Computed values

HfTiAl in P63/mmc
functional: TPSS
calculated band gap: 0.0 eV